Simulation summary

According to optB86b-vdW, SnNbS2 [P63/mmc] has a calculated band gap of 0.00 eV.

According to r²SCAN, antifluorite Li2Se has a calculated band gap of 3.45 eV.

According to HSEsol, a sheet of SnSSe has a calculated band gap of 1.51 eV.

At the r²SCAN level, LiMgAgSn [F-43m] shows a calculated band gap of 0.00 eV.